{"formula": "tetragonal AgAl3Cu4La2", "sg": "No. 115", "xc": "r2SCAN", "minimum Cu–Al interatomic distance [Å]": 2.45, "minimum Cu–Ag interatomic distance [Å]": 2.57, "minimum La–Cu interatomic distance [Å]": 3.27}
{"formula": "Cs2Rb3BaCl6", "sg": "C2/m", "xc": "r2SCAN+rVV10", "minimum Ba–Cl interatomic distance [Å]": 3.15, "minimum Rb–Cl interatomic distance [Å]": 3.21, "minimum Cs–Cl interatomic distance [Å]": 3.41}
{"formula": "monoclinic CoO6RhYb2", "sg": "No. 12", "xc": "r2SCAN+U", "minimum Co–O interatomic distance [Å]": 1.89, "minimum Rh–O interatomic distance [Å]": 2.01, "minimum Yb–O interatomic distance [Å]": 2.21}
{"formula": "tetragonal CaPd6Ta", "sg": "No. 123", "xc": "r2SCAN", "Pd–Pd nearest-neighbor distance [Å]": 2.73, "minimum Ta–Pd interatomic distance [Å]": 2.73, "minimum Ca–Pd interatomic distance [Å]": 2.83}
{"formula": "TiVCu4In2", "sg": "P4/mmm", "xc": "r2SCAN", "minimum Cu–In interatomic distance [Å]": 2.66, "minimum Ti–Cu interatomic distance [Å]": 2.66, "minimum V–Cu interatomic distance [Å]": 2.70}
{"formula": "Zn4GaAl7", "sg": "P-3m1", "xc": "r2SCAN", "minimum Zn–Al interatomic distance [Å]": 2.75, "minimum Ga–Al interatomic distance [Å]": 2.82}
{"formula": "tetragonal Ag2GeInS4", "sg": "No. 82", "xc": "r2SCAN", "minimum Ge–S interatomic distance [Å]": 2.40, "minimum In–S interatomic distance [Å]": 2.49, "minimum Ag–S interatomic distance [Å]": 2.55}
{"formula": "orthorhombic Ba2HgS3", "sg": "No. 62", "xc": "r2SCAN+rVV10", "minimum Hg–S interatomic distance [Å]": 2.55, "minimum Ba–S interatomic distance [Å]": 3.11}